DFT results

compound; symmetry; functional; states at the Fermi level [per eV per atom]
Gd5Ir2; C2/c; r2SCAN meta-GGA; 0.74
Sc4Ru5Al; P4/mmm; r2SCAN meta-GGA; 0.82